Computed values

r2SCAN predicts that Hf2CuN in Cmcm, No. 63 has a unit cell volume (Z = 4) of 229.9 Å³. r2SCAN gives LaBiO2Cl2 in P4mm, No. 99 a unit cell volume (Z = 1) of 115.2 Å³. PET-OMat-S (machine-learned potential) predicts that Ga2InN3 in I4/mmm has a unit cell volume of 132.3 Å³ and a number of formula units Z of 2. r2SCAN predicts that LaAg4Cd7 in I4_1/a, No. 88 has a unit cell volume of 1023 Å³ and a number of atoms in the cell of 48. r2SCAN predicts that Mg3HfBe2B26 in P-1, No. 2 has a unit cell volume of 266.6 Å³ and a number of formula units Z of 1. r2SCAN+rVV10 predicts that CdGaTe2I in Cm, No. 8 has a unit cell volume of 342.7 Å³ and a number of formula units Z of 2. PBE gives sphalerite-type cadmium telluride a volume of the unit cell (8 atoms) of 290.1 Å³. LDA predicts that YTlTe2 in R-3m has a unit cell volume (hexagonal axes) of 380.5 Å³ and a number of formula units Z of 3.